Calculated properties

[r2SCAN] PdV (P4/nmm), with the lattice vectors of TaPd: density of states within about 0.2 eV of the Fermi level = 1.138 states/eV per atom, Drude plasma energy (mean over directions) = 4.329 eV, Drude plasma energy (in the basal plane) = 4.841 eV, Drude plasma energy (along c) = 3.056 eV, resistivity times mean free path, ρλ (mean over directions) = 10.03 10⁻¹⁶ Ω m², resistivity times mean free path, ρλ (in the basal plane) = 7.959 10⁻¹⁶ Ω m²
[PBEsol] V2LaSi2C (P4/mmm), under +2.4% shear between [100] and [001]: density of states within about 0.2 eV of the Fermi level = 0.613 states/eV per atom, energy relative to the unstrained cell = 3.136 meV/atom, shear stress = 2.755 GPa
[TASK] SnNi3Au3In3 (P3m1): density of states within about 0.2 eV of the Fermi level = 0.424 states/eV per atom
[HSE12s] Sn3Si7 (I-4m2), -1.5% biaxial strain in the (001) plane: density of states within about 0.2 eV of the Fermi level = 0.078 states/eV per atom, energy relative to the unstrained cell = 4.924 meV/atom, mean in-plane stress, positive in tension = -2.236 GPa